Simulation summary

| Compound | Space group | Method | Result |
|---|---|---|---|
| Na2UO2Cl4 | C2/m | r2SCAN+rVV10 | mean Bader basin volume V_Bader of Na 9.8 Å3; mean Bader basin volume V_Bader of U 16.1 Å3; mean Bader basin volume V_Bader of O 19.1 Å3; mean Bader basin volume V_Bader of Cl 35.4 Å3 |
| PtZnIn4 | P4/mmm | r2SCAN | mean Bader basin volume V_Bader of Pt 25.6 Å3; mean Bader basin volume V_Bader of Zn 18.6 Å3; mean Bader basin volume V_Bader of In 22.5 Å3 |
| HfTiPdAu | P4mm | r2SCAN | mean Bader basin volume V_Bader of Hf 16.6 Å3; mean Bader basin volume V_Bader of Ti 12.3 Å3; mean Bader basin volume V_Bader of Pd 19.2 Å3; mean Bader basin volume V_Bader of Au 21.7 Å3 |
| Ta3Pd2 | I4/mmm | r2SCAN | mean Bader basin volume V_Bader of Ta 16.2 Å3; mean Bader basin volume V_Bader of Pd 17.5 Å3 |
| CsLaTe4 | P4/nbm | r2SCAN+rVV10 | mean Bader basin volume V_Bader of Cs 41.0 Å3; mean Bader basin volume V_Bader of La 23.0 Å3; mean Bader basin volume V_Bader of Te 41.9 Å3 |
| Ta2Pt3S8 | Pbam | r2SCAN | mean Bader basin volume V_Bader of Pt 18.3 Å3; mean Bader basin volume V_Bader of Ta 11.6 Å3; mean Bader basin volume V_Bader of S 23.7 Å3 |
| TaNi5Cu2 | I4/mmm | r2SCAN | mean Bader basin volume V_Bader of Ta 12.2 Å3; mean Bader basin volume V_Bader of Ni 11.4 Å3; mean Bader basin volume V_Bader of Cu 11.1 Å3 |
| Pd9InSb2 | P4/mmm | r2SCAN | mean Bader basin volume V_Bader of Pd 16.1 Å3; mean Bader basin volume V_Bader of In 14.9 Å3; mean Bader basin volume V_Bader of Sb 17.0 Å3 |